At the r²SCAN level, an isolated Mo impurity in Mg2CoIr5B2 (No. 127) (remark: it replaces Co) shows a ΔH_sol at saturation of 0.40 eV and a solute-induced volume change of 4.5 Å³ per solute atom.